First-principles data

Formula; Space group; Method; Unit cell volume [Å³]; Number of atoms in the cell
KNaSeO4; P-3m1; AM05; 222.0; 14